DFT results

| Crystal | Symmetry | Method | Largest component of the Pockels tensor [pm/V] | (n³r)_max [pm/V] | Largest electro-optic n³r normalised to the permittivity along the field [pm/V] |
|---|---|---|---|---|---|
| tetragonal HfSnO₄ | No. 119 | r²SCAN | 2.35 | 17.6 | 1.72 |